DFT results

compound & space group & method & conventional cell volume [Å³] & number of formula units Z \\
\hline
MgBa4Si2N6 & Fddd & r2SCAN+rVV10 & 1808 & 8 \\